Simulation summary

| formula | symmetry | theory | result |
|---|---|---|---|
| Zr5Ge2Te | I4/mcm | r²SCAN | Zr 4d partial density of states at the Fermi level per eV per Zr atom 0.78; Ge 4s partial density of states at the Fermi level per eV per Ge atom 0.009; Ge 4p partial density of states at the Fermi level per eV per Ge atom 0.12; Te 5s partial density of states at the Fermi level per eV per Te atom 0.012; Te 5p partial density of states at the Fermi level per eV per Te atom 0.047 |
| EuH₄O₈P₂ | No. 1 | r2SCAN+rVV10 | computed bandgap energy 0.75 eV |